Computed values

[PBEsol] orthorhombic TiVNb₂N₂ in Imm2: bulk modulus B = 207 GPa
[r2SCAN+rVV10] tetragonal NbPdTe₄ in P4/mcc: bulk modulus B = 79 GPa
[r2SCAN] Na4Bi2O5 in P-1: bulk modulus B = 43 GPa
[r2SCAN] luzonite-type In₀.₂₅Ga₀.₇₅N: bulk modulus B = 179 GPa
[HISS] monoclinic Mg₂CoZnCu₂ in C2/m: bulk modulus B = 99 GPa
[r2SCAN+rVV10] rock-salt PbSe in Fm-3m: bulk modulus B = 55 GPa; vs experiment: bulk modulus = 54.1 GPa (298 K)
[r2SCAN] Ag6Zn7 in R-3m: bulk modulus B = 103 GPa
[r2SCAN] orthorhombic ScAg₃ in Pmmn: bulk modulus B = 99 GPa